[r2SCAN+U] PbFe2(AsO4)2(OH)2 (C2/m): shear modulus of elasticity = 46 GPa, modulus of elasticity in tension = 120 GPa
[r2SCAN+U] Cr2(PO4)I (P21/c): shear modulus of elasticity = 38.7 GPa, modulus of elasticity in tension = 101 GPa, Poisson coefficient = 0.31, D_calc = 4.38 g/cc, inverse volume compressibility = 83.1 GPa, universal anisotropy index A^U = 1.8
[r2SCAN+rVV10] triclinic LiGeTe₂ (No. 2): shear modulus of elasticity = 13.9 GPa, modulus of elasticity in tension = 34.4 GPa, Poisson coefficient = 0.24, D_calc = 4.91 g/cc, inverse volume compressibility = 21.5 GPa, universal anisotropy index A^U = 0.78 [experimental value: LiGeTe2 (triclinic): density 4.9 g/cm³ (X-ray density)]
[DFT-r2SCAN] rhombohedral BaNiIrZn (No. 160): shear modulus of elasticity = 24.1 GPa, modulus of elasticity in tension = 65.7 GPa, Poisson coefficient = 0.36, D_calc = 8.62 g/cc, inverse volume compressibility = 74.6 GPa, universal anisotropy index A^U = 8.2
[DFT-r2SCAN] orthorhombic SrCo₂Al₅ (No. 71): shear modulus of elasticity = 50.6 GPa, modulus of elasticity in tension = 120 GPa, Poisson coefficient = 0.18, D_calc = 4.04 g/cc, inverse volume compressibility = 60.2 GPa, universal anisotropy index A^U = 0.45
[DFT-r2SCAN] cubic MgRuIrSn (No. 216): shear modulus of elasticity = 105 GPa, modulus of elasticity in tension = 266 GPa, Poisson coefficient = 0.26, D_calc = 11.7 g/cc, inverse volume compressibility = 188 GPa, universal anisotropy index A^U = 0.07
[DFT-r2SCAN] orthorhombic YPdZn (No. 62): shear modulus of elasticity = 24.2 GPa, modulus of elasticity in tension = 67.0 GPa, Poisson coefficient = 0.39, D_calc = 7.44 g/cc, inverse volume compressibility = 96.8 GPa, universal anisotropy index A^U = 2.5
[DFT-r2SCAN] tetragonal NiCuZn₂ (No. 123): shear modulus of elasticity = 44.7 GPa, modulus of elasticity in tension = 122 GPa, Poisson coefficient = 0.36, D_calc = 8.73 g/cc, inverse volume compressibility = 149 GPa, universal anisotropy index A^U = 7.1
[DFT-r2SCAN] monoclinic Ba₂Pt₆SnSi (No. 12): shear modulus of elasticity = 36.2 GPa, modulus of elasticity in tension = 97.5 GPa, Poisson coefficient = 0.35, D_calc = 11.7 g/cc, inverse volume compressibility = 106 GPa, universal anisotropy index A^U = 0.42
[DFT-r2SCAN] B2 ZrPt: shear modulus of elasticity = 17.7 GPa, modulus of elasticity in tension = 51.3 GPa, Poisson coefficient = 0.45, D_calc = 12.7 g/cc, inverse volume compressibility = 178 GPa, universal anisotropy index A^U = 2.9
[r2SCAN+rVV10] monoclinic ScVTe₂O₈ (No. 14): shear modulus of elasticity = 34.7 GPa, modulus of elasticity in tension = 84.6 GPa, Poisson coefficient = 0.22, D_calc = 4.87 g/cc, inverse volume compressibility = 46.8 GPa, universal anisotropy index A^U = 0.68 [experimental value: density 4.742 g/cm³ (calculated from unit cell)]
[DFT-r2SCAN] A15 Mo₃Sn: shear modulus of elasticity = 111 GPa, modulus of elasticity in tension = 286 GPa, Poisson coefficient = 0.29, D_calc = 10.2 g/cc, inverse volume compressibility = 230 GPa, universal anisotropy index A^U = 0.20
[DFT-r2SCAN] Zr4C2SbTe (P-6m2): shear modulus of elasticity = 73.5 GPa, modulus of elasticity in tension = 188 GPa, Poisson coefficient = 0.28, D_calc = 7.30 g/cc, inverse volume compressibility = 144 GPa, universal anisotropy index A^U = 0.74
[DFT-r2SCAN] tetragonal KNb₄O₆ (No. 123): shear modulus of elasticity = 107 GPa, modulus of elasticity in tension = 273 GPa
[DFT-r2SCAN] RhIr2Si2 (P-3m1): shear modulus of elasticity = 111 GPa, modulus of elasticity in tension = 290 GPa, Poisson coefficient = 0.31, D_calc = 12.9 g/cc, inverse volume compressibility = 248 GPa, universal anisotropy index A^U = 0.60
[DFT-r2SCAN] tetragonal FeRh₅Zn₄ (No. 123): shear modulus of elasticity = 88.0 GPa, modulus of elasticity in tension = 230 GPa, Poisson coefficient = 0.31, D_calc = 10.4 g/cc, inverse volume compressibility = 200 GPa, universal anisotropy index A^U = 0.55